Crystal & Symmetry & Theory & V orbital moment for magnetization along the b axis [Bohr magnetons] \\
\hline
VCa$_{2}$SrF$_{8}$ & #10 & r2SCAN with spin–orbit coupling & -0.029 \\